r²SCAN+rVV10 run on monoclinic Bi3La6Sb2Te in C2/m finished: mean Bader charge (La) = 1.57 e, mean Bader charge (Bi) = -1.57 e, mean Bader charge (Sb) = -1.66 e, mean Bader charge (Te) = -1.36 e
DFT-r2SCAN run on tetragonal AmClF in P4/nmm finished: mean Bader charge (Am) = 1.63 e, mean Bader charge (Cl) = -0.80 e, mean Bader charge (F) = -0.83 e
DFT-r2SCAN run on HfB in Cmcm finished: mean Bader charge (Hf) = 1.36 e, mean Bader charge (B) = -1.36 e
DFT-r2SCAN run on cubic AuBiCu4 in F-43m finished: mean Bader charge (Cu) = 0.00 e, mean Bader charge (Au) = -0.45 e, mean Bader charge (Bi) = 0.47 e